formula	space group	case	functional	transition level above valence band (+1/0) [eV]	transition level below conduction band (+1/0) [eV]
AgCuCdSiSe4	I-4	Cd on Ag's site	HSE06	1.36	0.01